Calculated properties

r2SCAN gives NaBaIrF6 (space group P312) a ⟨q_Bader⟩(Na) of 0.90 e, a ⟨q_Bader⟩(Ba) of 1.77 e, a ⟨q_Bader⟩(Ir) of 1.72 e and a ⟨q_Bader⟩(F) of -0.73 e.
r2SCAN+rVV10 gives CsPuBr5 (space group P-1) a ⟨q_Bader⟩(Cs) of 0.87 e, a ⟨q_Bader⟩(Pu) of 2.05 e and a ⟨q_Bader⟩(Br) of -0.58 e.
r2SCAN predicts that AgMgRhF₆ (silver magnesium rhodium fluoride) (space group #163) has a ⟨q_Bader⟩(Ag) of 0.86 e, a ⟨q_Bader⟩(Mg) of 1.79 e, a ⟨q_Bader⟩(Rh) of 1.64 e and a ⟨q_Bader⟩(F) of -0.72 e.
r2SCAN predicts that La₂Ni₂GeSi (space group #99) has a ⟨q_Bader⟩(La) of 1.28 e, a ⟨q_Bader⟩(Ni) of -0.48 e, a ⟨q_Bader⟩(Ge) of -0.91 e and a ⟨q_Bader⟩(Si) of -0.71 e.
r2SCAN+rVV10 predicts that KNa₂YBr₆ (potassium sodium yttrium bromide) (space group #146) has a ⟨q_Bader⟩(K) of 0.85 e, a ⟨q_Bader⟩(Na) of 0.88 e, a ⟨q_Bader⟩(Y) of 2.11 e and a ⟨q_Bader⟩(Br) of -0.79 e.
r2SCAN predicts that La3Rh2Ag2Si4 (space group Immm) has a ⟨q_Bader⟩(La) of 1.54 e, a ⟨q_Bader⟩(Rh) of -0.96 e, a ⟨q_Bader⟩(Ag) of -0.79 e and a ⟨q_Bader⟩(Si) of -0.28 e.
r2SCAN gives Li₂RhCl₆ (lithium rhodium chloride) (space group #14) a ⟨q_Bader⟩(Li) of 0.92 e, a ⟨q_Bader⟩(Rh) of 1.17 e and a ⟨q_Bader⟩(Cl) of -0.50 e.
r2SCAN gives V2MnIr (space group F-43m) a ⟨q_Bader⟩(V) of 0.85 e, a ⟨q_Bader⟩(Mn) of 0.40 e and a ⟨q_Bader⟩(Ir) of -2.09 e.